AlSe [R3m] by r2SCAN+rVV10 => energy spacing of the two uppermost valence bands 1.38 eV
NbMnFeSi [F-43m] by DFT (r2SCAN) => energy spacing of the two uppermost valence bands 0.00 eV